When wolframite-type FeMoO4 in P2/c is calculated with GGA-PBEsol (remark: other calculations of this phase find no net moment), the total magnetic moment is 4.00 μB/formula unit.
We ran r2SCAN+rVV10 on ScHf3P2S4 in R-3m and found that its total magnetic moment per formula unit is 0.00 μB.
When Mg4AsTe2I in I-42m is calculated with r2SCAN+rVV10, the magnetic moment is 0.00 μB/formula unit.
We ran r2SCAN meta-GGA on silver titanate in C2/c and found that its net moment is 0.00 μB per formula unit.
When Mg6NiFeO8 in Immm is calculated with r2SCAN+U, the magnetic moment per formula unit is 0.00 μB.
We ran HSE06 hybrid DFT on CaFe2TiO6 in R3 and found that its magnetic moment is 0.00 μB per formula unit.
When NaMoSi2O6 in C2/c is calculated with r2SCAN meta-GGA, the magnetic moment is 0.00 μB/formula unit.
We ran GGA-PBE on Li2Ca2Te3 in R-3m and found that its magnetic moment per formula unit is 0.00 μB.
When La5NiZn2 in Pbam is calculated with r2SCAN meta-GGA, the magnetic moment per formula unit is 0.00 μB.
When RaSm2Mo4O16 in C2/c is calculated with HSE06 hybrid DFT (remark: 4f moments left out), the total magnetic moment is 0.00 μB per formula unit.
When Ca2Co3O8 in C2/m is calculated with GGA-PBEsol (remark: the magnetic order is undecided), the net moment is 0.00 μB per formula unit.
We ran vdW-DF-cx on CoNi2Ga in P4/mmm and found that its magnetic moment is 1.92 μB/formula unit.
When iodine pentoxide in C2 is calculated with r2SCAN meta-GGA, the net magnetic moment is 0.00 μB/formula unit.
When Gd(NO3)(OH)2 in P21 is calculated with vdW-DF2 (remark: in its own antiferromagnetic order), the magnetic moment is 0.00 μB/formula unit.
When CaTb2S4 in Fd-3m is calculated with r2SCAN meta-GGA (remark: 4f moments left out), the total spin moment is 0.00 μB/formula unit.
We ran r2SCAN meta-GGA on gallium β-alumina (GaAl11O17) and found that its magnetic moment is 0.00 μB/formula unit.
We ran r2SCAN+rVV10 on TlPbTe2F2 in P4mm and found that its net moment is 0.00 μB per formula unit.
When Li2ZnO2 in P42/nmc is calculated with r2SCAN+D4, the net moment is 0.00 μB/formula unit.
We ran r2SCAN+rVV10 on InSiSe3 in P-31m and found that its total magnetic moment per formula unit is 0.00 μB.
When TaNiIr2 in Pmma is calculated with r2SCAN meta-GGA, the net magnetic moment per formula unit is 0.00 μB.
We ran r2SCAN meta-GGA on MgIn2Te2Se2 in C2 and found that its net magnetic moment is 0.00 μB/formula unit.
We ran r2SCAN+rVV10 on CuI2 in P42/nmc and found that its net moment is 0.00 μB per formula unit.
We ran r2SCAN meta-GGA on ScNi2B2 in I4/mmm (remark: the magnetic order is undecided) and found that its net moment is 0.3 μB per formula unit.
When Sn2HfRuO6 in P4/mmm is calculated with r2SCAN meta-GGA (remark: another spin order may be lower), the magnetic moment is 2.04 μB/formula unit.
We ran revTPSS on fct CoPt and found that its total spin moment per formula unit is 2.28 μB.
We ran HSE06 hybrid DFT on Hg2PbSiP4 in I-4 and found that its magnetic moment per formula unit is 0.00 μB.
We ran GGA-PBEsol on silver antimony sulfide in P4122 and found that its total magnetic moment is 0.00 μB/formula unit.
When Sr2CoAlO6 in Fm-3m is calculated with r2SCAN meta-GGA, the magnetic moment is 2.0 μB per formula unit.
When Co2Pd5Pt4 in P2/m is calculated with r2SCAN meta-GGA, the total spin moment is 7.61 μB/formula unit.
When SrTiSi2O7 in Cmcm is calculated with r2SCAN meta-GGA, the net magnetic moment is 0.00 μB per formula unit.
We ran r2SCAN+rVV10 on Hf8B3Te6 in R-3m and found that its net magnetic moment per formula unit is 0.00 μB.
When Sr2MnPt4Sb3 in P-4m2 is calculated with r2SCAN meta-GGA, the net moment is 0.00 μB/formula unit.